First-principles data

Calculations on ordered Sr2.5Ca0.5Sb2 (space group C2/m) with r2SCAN+rVV10 (remark: has imaginary modes; without LO-TO splitting) yield a highest zone-center phonon frequency of 169 cm-1.
Calculations on cubic ScPt3(100) deposited on tetragonal AgIn5Se8(001) with r2SCAN+rVV10 (remark: this method failed a lab check: work of separation) yield a work of separation of 1.72 J/m².
Calculations on LiO2 (space group Pbca) with r2SCAN shifted to the HSE06 gap yield a calculated onset above band gap of 0.17 eV, an onset of direct absorption at 10 per μm of 2.52 eV, a direct absorption at 589 nm of 0.00 per μm and an efficiency of an ideal solar cell 0.5 μm thick by direct absorption of 14.9 %.
Calculations on electrons as charge carriers in In2CdS4 (space group Fd-3m) with HSE06 with spin–orbit coupling yield a Seebeck coefficient at 600 K (doping 1e+18 per cm³) of -338 μV/K, a Seebeck coefficient at 600 K (doping 1e+19 per cm³) of -157 μV/K and a Seebeck coefficient at 600 K (doping 1e+20 per cm³) of -49 μV/K.